Simulation summary

trigonal Ra₃MgTa₂O₉ (P3̄m1, no. 164) by r²SCAN → ΔE(VB1–VB2) 0.00 eV